Simulation summary

Task: estimate the HSE06 result for Ba$_{2}$RbSbO$_{5}$ (space group Immm).
Answer: calculated smallest valence-to-conduction band separation at the same k-point 4.27 eV, calculated E$_{g}$^SOC 4.22 eV and calculated direct band gap with SOC 4.27 eV

Q: What does HSE06 give for CdSiN$_{2}$ (space group Pna2$_{1}$)?
A: The calculated smallest valence-to-conduction band separation at the same k-point is 3.39 eV.

Task: estimate the HSE06 result for NbTl$_{2}$LiS$_{4}$ (space group Fddd).
Answer: calculated smallest valence-to-conduction band separation at the same k-point 2.96 eV, calculated E$_{g}$^SOC 2.74 eV and calculated direct band gap with SOC 2.88 eV

Q: What does HSE06 give for RuAgCs$_{2}$Cl$_{6}$ (space group Fm$\bar{3}$m)?
A: The calculated smallest valence-to-conduction band separation at the same k-point is 2.10 eV.

Q: What does r²SCAN+U give for V$_{2}$ZrO$_{4}$ (space group P4$_{1}$22)?
A: The calculated smallest valence-to-conduction band separation at the same k-point is 1.71 eV.

Q: What does r²SCAN+rVV10 give for C$_{7}$H$_{8}$CuIN$_{2}$O$_{2}$ (space group P$\bar{1}$)?
A: The calculated smallest valence-to-conduction band separation at the same k-point is 1.38 eV and the calculated E$_{g}$^SOC is 1.33 eV.

Task: estimate the HSE06 result for KSr3Br7 (space group C2/m).
Answer: calculated smallest valence-to-conduction band separation at the same k-point 5.06 eV and calculated E$_{g}$^SOC 5.02 eV

Task: estimate the HSE06 result for Rb2NaIrCl6 (space group P-3m1).
Answer: calculated smallest valence-to-conduction band separation at the same k-point 3.58 eV, calculated E$_{g}$^SOC 3.39 eV and calculated direct band gap with SOC 3.39 eV